compound & space group & method & result \\
\hline
EuBeSiO4 & I-4 & r²SCAN & volume of the conventional unit cell 174.3 Å³; number of formula units Z 2 \\
CaZnSi & P6$_{3}$/mmc & r²SCAN & volume of the conventional unit cell 126.2 Å³; number of formula units Z 2 \\
Mn2VS3 & P63/mcm & r²SCAN & volume of the conventional unit cell 200.2 Å³; number of atoms in the cell 12 \\
Be2Sn2P3As & C2 & r2SCAN+SOC & volume of the conventional unit cell 326.8 Å³; number of formula units Z 2; volume per atom 20.43 Å³ \\
Sr2PtRh3 & R-3m & MACE-MPA-0 (machine-learned potential) & volume of the conventional unit cell (hexagonal axes) 353.8 Å³; number of formula units Z 3; volume per atom 19.66 Å³ \\
Cu$_{8}$Ni$_{4}$InSn$_{3}$ & I4mm & PET-OMat-S (machine-learned potential) & volume of the conventional unit cell (32 atoms) 443.6 Å³ \\
Rb$_{2}$FeF$_{5}$ & P4/mmm & r²SCAN & volume of the conventional unit cell (Z = 1) 152.6 Å³ \\
Pd$_{2}$Ni$_{2}$GeSi & P4mm & rev-vdW-DF2 & volume of the conventional unit cell 79.31 Å³; number of formula units Z 1 \\
layered hexagonal MgMoN$_{2}$ & - & PET-OMat-S (machine-learned potential) & volume of the conventional unit cell 78.42 Å³; number of formula units Z 2 \\
Pb$_{2}$SnTiO$_{6}$ & R3m & SevenNet-l3i5 (machine-learned potential) & volume of the conventional unit cell (hexagonal axes) 405.9 Å³; number of atoms in the cell 30 \\
TiVS$_{2}$ & P$\bar{3}$m1 & r²SCAN & volume of the conventional unit cell 62.08 Å³; number of formula units Z 1 \\
Pb3SnSe4 & Cmmm & optB88-vdW & volume of the conventional unit cell 481.1 Å³; number of atoms in the cell 16 \\
HfCoV$_{2}$Ge$_{2}$ & I4mm & r2SCAN+rVV10 & volume of the conventional unit cell (12 atoms) 179.0 Å³ \\
RuFeCoGa & F$\bar{4}$3m & MACE-MPA-0 (machine-learned potential) & volume of the conventional unit cell 206.2 Å³; number of formula units Z 4 \\
FeRhNi$_{6}$ & Fmmm & GGA-PBEsol & volume of the conventional unit cell (32 atoms) 351.5 Å³ \\
Ag$_{2}$CdSnBr$_{6}$ & R3 & r2SCAN+rVV10 & volume of the conventional unit cell (hexagonal axes) 862.5 Å³; number of atoms in the cell 30; volume per atom 28.75 Å³ \\
MgIn2GeP4 & Pmn21 & r²SCAN & volume of the conventional unit cell 382.4 Å³; number of formula units Z 2 \\
MgCdZn$_{2}$TeS$_{3}$ & Cm & optPBE-vdW & volume of the conventional unit cell (16 atoms) 396.4 Å³ \\
SrZnOTe & P63mc & r²SCAN & volume of the conventional unit cell 188.4 Å³; number of formula units Z 2 \\
B$_{6}$AsP$_{3}$Sb$_{2}$ & P1 & r²SCAN & volume of the conventional unit cell 166.8 Å³; number of formula units Z 1 \\
SiAl7 & P4/mmm & r²SCAN & volume of the conventional unit cell 125.1 Å³; number of formula units Z 1 \\
HgBe$_{3}$S$_{2}$Se$_{2}$ & Pmm2 & PET-OMat-S (machine-learned potential) & volume of the conventional unit cell 148.4 Å³; number of atoms in the cell 8; volume per atom 18.55 Å³ \\
wurtzite lithium chloride & - & vdW-DF-cx & volume of the conventional unit cell (4 atoms) 85.72 Å³; volume per atom 21.43 Å³ \\
SnPtGe & F$\bar{4}$3m & r²SCAN & volume of the conventional unit cell (12 atoms) 246.2 Å³; volume per atom 20.52 Å³ \\